DFT results

zinc antimonite [No. 135] | GW (G0W0@r2SCAN) | calculated band gap Eg 4.4 eV
Ba4PbSeI2 [P2/m], -1.5% biaxial strain in the (001) plane | GGA-PBEsol | R(589 nm) 23.12 % | 589 nm refractive index 2.345 | absorption index k at 589 nm 1.006 | 193 nm refractive index 1.588 | absorption index k at 193 nm 1.508
β-TeO2 [Pbca], interstitial Cu, in the growth that favours it most | r2SCAN+rVV10 with HSE06 band edges (remark: further charges may be stable) | charge-state +2 formation energy (EF at the VB maximum) -1.77 eV | charge-state +1 formation energy (EF at the VB maximum) -0.44 eV | charge-state -1 formation energy (EF at the VB maximum) 5.07 eV
Ga3AlAs3Sb [R3m] | GAM | G_VRH 35.08 GPa | Young's modulus (Voigt–Reuss–Hill average) 85.19 GPa | single-crystal elastic constant C11 99.92 GPa | single-crystal elastic constant C12 27.65 GPa | single-crystal elastic constant C13 20.51 GPa | single-crystal elastic constant C33 110.2 GPa